PBEsol run on Mg1 O8 Sc4 Zn1 (F-43m) finished: unit-cell volume = 663.3 Å³, number of formula units Z = 4
PET-OMat-S (machine-learned potential) run on Au1 La1 Pt2 (C2/m) (remark: doubtful) finished: volume of the unit cell = 158.0 Å³, number of formula units Z = 2, volume per atom = 19.75 Å³